We ran r²SCAN on Zr$_8$N$_5$ (P-4m2) and found that its ħΩ_p is 3.2 eV, its root-mean-square Fermi velocity is 0.41 ×10⁶ m/s, its density of states at the Fermi level for both spins is 0.34 per eV per atom, its EPC constant λ is 0.40, its transport e-ph coupling strength (λ$_{tr}$) is 0.46 and its energy below which phonons contribute 50% of the transport coupling constant λ$_{tr}$ is 24 meV.

We ran r2SCAN+rVV10 on KNbS$_4$ (C2/c) and found that its stiffness coefficient c$_{44}$ is 19.2 GPa, its stiffness coefficient c$_{55}$ is 13.5 GPa, its stiffness coefficient c$_{66}$ is 3.5 GPa, its stiffness coefficient c$_{15}$ is -2.3 GPa, its stiffness coefficient c$_{25}$ is 1.6 GPa and its stiffness coefficient c$_{35}$ is -3.5 GPa.

We ran r²SCAN on Ca$_3$HfPt$_4$ (P4/mmm) and found that its EFG asymmetry parameter η at the Hf site is 0.00.

When electrons in Sb2F7 (P21/m) is calculated with HSE06+SOC, the (PF/τ)_max (300 K) is 9.8 ×10¹⁰ W/(m K² s) and the (PF/τ)_max (600 K) is 15 ×10¹⁰ W/(m K² s).

When NaY(SeO$_3$)$_2$ (Pna2$_1$) is calculated with r²SCAN, the largest principal value of the r2SCAN BTE lattice thermal conductivity tensor at 300 K is 1.70 W m⁻¹ K⁻¹.

When LaAg$_2$Au$_2$ (Immm) is calculated with r2SCAN+SOC, the formation energy is -0.5 eV/atom.

When Sr$_2$YbS$_3$ (P-3m1) is calculated with r2SCAN+rVV10, the mean net atomic charge of Sr from Bader analysis is 1.49 e, the mean net atomic charge of Yb from Bader analysis is 1.57 e and the mean net atomic charge of S from Bader analysis is -1.52 e.

When BaCoC2O6 (R-3m) (spins alternating (0001) planes) is calculated with GGA-PBEsol, the volume per atom is 12 Å³/atom.

When Fe$_3$Al$_2$Pb (P-3m1) is calculated with LDA (VWN), the D(E) averaged from about 0.2 eV below to about 0.2 eV above E$_F$ is 1.089 states/eV per atom, the DOS spin polarization near E$_F$ is -50.48 % and the maximum atom-resolved spin moment is 0.499 Bohr magnetons.

We ran r²SCAN on Sr$_2$IrIn$_8$ (P4/mmm) and found that its density of states at the Fermi level with spin-orbit coupling is 0.40 per eV per atom.

When a chemically disordered alloy of Ge$_{1.5}$Si$_{1.5}$N$_4$ (P6$_3$/m) is calculated with r²SCAN, the formation energy is -0.7 eV/atom.

When Fe$_2$Ir (Cmcm) is calculated with r²SCAN, the stiffness coefficient c$_{44}$ is 61.1 GPa, the stiffness coefficient c$_{55}$ is 143 GPa and the stiffness coefficient c$_{66}$ is 133 GPa.

We ran r2SCAN+SOC on negative charge carriers (e⁻) in cubic CdO$_2$ (Pa-3) and found that its Seebeck coefficient (1e+18 cm⁻³ doping, 300 K) is -725 uV/K, its Seebeck coefficient (1e+19 cm⁻³ doping, 300 K) is -526 uV/K, its Seebeck coefficient (1e+20 cm⁻³ doping, 300 K) is -327 uV/K and its Seebeck coefficient (1e+21 cm⁻³ doping, 300 K) is -121 uV/K.

When InAgRb₂Cl₆ double perovskite is calculated with LDA (VWN), the calculated smallest valence-to-conduction band gap at the same k-point is 0.746 eV.

When Mg3Pt4Ga (I4/mmm) is calculated with r²SCAN, the formation energy is -0.9 eV/atom.

When HoYN$_2$ (R-3m) is calculated with r²SCAN, the EFG tensor eigenvalue V$_{zz}$ for N is 0.00 ×10²¹ V/m².

We ran r2SCAN+U on RbNpV$_2$O$_8$ (C2/m) and found that its magnetic moment at the Np site is 1.76 Bohr magnetons.

We ran r²SCAN on Zr5Zn3 (P4/mmm) and found that its shear modulus is 43.4 GPa, its tensile modulus is 115 GPa, its transverse contraction ratio is 0.32, its density is 6.81 g/cm3, its bulk modulus is 106 GPa and its universal anisotropic index is 1.9.

We ran PET-OMAD-S (machine-learned potential) on BaCaPbBi (Pmmm) (remark: without LO-TO splitting) and found that its maximum zone-center phonon frequency (no LO-TO splitting) is 138 1/cm.

When Ti3Pb (Cmcm) is calculated with HSE06, the calculated VBM–CBM gap is 0.0 eV.

When LiAg$_2$SbSe$_4$ (I-4) is calculated with r2SCAN+rVV10 shifted to the HSE06 gap, the n$_{⊥c}$ (λ = 589 nm) is 3.14 and the refractive index at 589 nm for light polarized along c is 3.09.

We ran r²SCAN on Sc5Ag4Si6 (Immm) and found that its PDOS(E$_F$) of scandium 3d orbitals per eV per atom of Sc is 0.85, its PDOS(E$_F$) of silver 4d orbitals per eV per atom of Ag is 0.060 and its PDOS(E$_F$) of silicon 3p orbitals per eV per atom of Si is 0.16.

We ran r2SCAN+rVV10 on NiSnTe3 (P63/mmc) and found that its density is 6.69 g/cm3, its energy relative to the most stable decomposition products is 154 meV/atom, its cohesive energy (E$_{coh}$) is 3.28 eV/atom and its total DOS at the Fermi energy is 0.60 per eV per atom.

When a film of cuprite Cu$_2$O(110) on cubic PbSe(110) is calculated with r2SCAN+rVV10, the shortest nearest-neighbour distance across the interface is 2.24 Å.

We ran r²SCAN on LaPd$_6$In (P4/mmm) and found that its bulk elastic modulus is 134 GPa.

We ran r²SCAN on RbAsF$_6$ (R-3) and found that its α$_e$ is 6.42, its Fröhlich α (holes) is 30.2 and its effective LO phonon energy ħω_LO is 29 meV.

When Ba$_2$Fe(HP$_2$O$_7$)(P$_2$O$_7$) (P1) is calculated with r2SCAN+U, the mean combined spin moment of each Fe atom and the polarization it induces is 5 Bohr magnetons.

We ran r²SCAN on ordered Hg$_{0.5}$Zn$_{0.5}$S (P-4m2) (remark: signs depend on the cell's orientation) and found that its second-order nonlinear coefficient d$_{31}$ is -38.5 pm/V.

We ran HSE06 on ordered LaSb$_{0.5}$P$_{0.5}$ (R-3m) and found that its calculated band-gap energy (incl. SOC) is 0.00 eV.

We ran r2SCAN+rVV10 with HSE06 band edges on a S-site vacancy in MoS$_2$ (P6$_3$/mmc) (remark: The perfect crystal gains by a distortion that a defect or a carrier set off in another calculation, so it is probably unstable at 0 K, and these numbers are for the undistorted form) and found that its 0–0 transition energy for hole capture starting from charge state -1 is 1.36 eV, its relaxation energy E$_{rel}$ (hole capture, initial charge -1) is 0.07 eV, its emission maximum assuming radiative hole capture by a center of charge -1 is 1.29 eV and its emission FWHM at 300 K for hole capture in charge state -1 is 0.14 eV.

We ran HSE06+SOC on negative charge carriers (e⁻) in CaTaNbO$_6$ (P-31c) and found that its (PF/τ)_max (300 K) is 8.8 ×10¹⁰ W/(m K² s), its (PF/τ)_max (600 K) is 12 ×10¹⁰ W/(m K² s) and its (PF/τ)_max (900 K) is 14 ×10¹⁰ W/(m K² s).

We ran HSE06 on Sr$_2$YO$_3$ (P-3m1) (17% unlike-species pairs, P-3m1 ordering) and found that its calculated VBM–CBM gap is 0.0 eV.